DFT results

Task: estimate the r2SCAN shifted to the HSE06 gap result for rhombohedral O6SeSr3 in R-3, no. 148.
Answer: onset of direct absorption at 1 per μm 5.22 eV, theoretical onset above band gap 0.46 eV, onset of direct absorption at 10 per μm 5.93 eV, direct absorption at 589 nm 0.00 per μm and efficiency of an ideal solar cell 0.5 μm thick by direct absorption 0.0 %

Q: What does r²SCAN give for V2B in I4/mcm?
A: The mean interband ε2 from 800 to 2500 nm is 37.

Q: What does r²SCAN give for tetragonal Ge2LaPdPt in P4/nmm, no. 129?
A: The theoretical band gap with spin-orbit coupling is 0.00 eV.

Task: estimate the r²SCAN result for tetragonal yttrium tetraboride in P4/mbm, no. 127 (temperature: 300 K).
Answer: median free path (heat carriers) 390 nm, median speed (heat carriers) 5.0 km/s and median lifetime (heat carriers) 80 ps

Task: estimate the r2SCAN+rVV10 result for monoclinic ordered La2BiSb0.5As0.5 in P2/m, no. 10.
Answer: volume 34.2 Å³ per atom

Task: estimate the r2SCAN+rVV10 result for triclinic C24H40CoN2Si2 in P-1, no. 2.
Answer: hole mass (at 12° from [101]) 19 m_e

Q: What does r2SCAN+U give for distorted infinite-layer CaFeO2 (temperature: 600 K)?
A: The frequency below which heat is carried in 100 nm grains (50%) is 101 cm-1 and the frequency below which heat is carried in 100 nm grains (90%) is 296 cm-1.

Task: estimate the r²SCAN result for monoclinic Cu3Ni2Zn4 in C2/m, no. 12.
Answer: interband ε2 (3 eV) 11 and interband ε2 (5 eV) 8.0

Task: estimate the r²SCAN result for WMo2Ga8 in C2/m.
Answer: field gradient Vzz (W) -23.3 ×10²¹ V/m², field gradient's asymmetry (W) 0.02, field gradient Vzz (Mo) -7.65 ×10²¹ V/m², field gradient's asymmetry (Mo) 0.35, quadrupole coupling size (Mo) 4.07 MHz and highest NQR line (Mo) 1.19 MHz

Experiment gives BaIn2Sb4 (Pnma) a density of 6.327 g/cm³ (orthorhombic, calculated from lattice parameters).
Task: estimate the r2SCAN+rVV10 result for orthorhombic BaIn2Sb4 in Pnma, no. 62.
Answer: energy above hull 1 meV/atom, cohesive energy 3.17 eV/atom, density 6.22 g/cm³ and formation energy with spin-orbit coupling -0.502 eV/atom

Q: What does r²SCAN give for orthorhombic Ca3Ge3Ni2 in Cmcm, no. 63?
A: The mean Bader charge (Ca) is 1.35 e, the mean Bader charge (Ni) is -0.60 e and the mean Bader charge (Ge) is -0.95 e.

Q: What does r²SCAN give for monoclinic Pd5Si in Cm, no. 8 (remark: metallic, and in good metals electrons carry most of the heat)?
A: The bulk over shear modulus is 3.85, the longitudinal sound speed is 4.51 km/s, the transverse sound speed is 1.98 km/s, the mean sound speed is 2.23 km/s, the Debye temperature is 272 K and the minimum lattice thermal conductivity is 0.79 W/(m K).